First-principles data

1. Ag2VO8P2 (P21/c, no. 14): r2SCAN+U formation energy -2.01 eV/atom
2. Bi3YLa2 (Immm, no. 71): r2SCAN+rVV10 formation energy -1.24 eV/atom
3. Co2Cu2NiAg (Amm2), 1 + 1 superlattice: PET-OMat-S (machine-learned potential) formation energy 0.26 eV/atom
4. rock-salt zinc telluride: SOGGA formation energy -0.15 eV/atom; vs expt.: ZnTe (cubic, F-43m): formation enthalpy -120 kJ/mol